Computed values

Within DFT-r2SCAN, Bi2O2Se (bismuth oxyselenide) (I4/mmm, no. 139) is found to have a volume of the unit cell (Z = 2) of 186.2 Å³. Within DFT-HSE06, Al3WNb2 (R-3m, no. 166) is found to have a volume of the unit cell (hexagonal axes) of 289.3 Å³ and a number of atoms in the cell of 18. Sr2Cs2SbAs (P4mm, no. 99) was studied in DFT-PBEsol, where its volume of the unit cell equals 258.6 Å³, its number of atoms in the cell equals 6 and its volume per atom equals 43.10 Å³. Within DFT-r2SCAN, ZrSnS3 (R3m, no. 160) is found to have a volume of the unit cell (hexagonal axes) of 395.0 Å³ and a number of atoms in the cell of 15.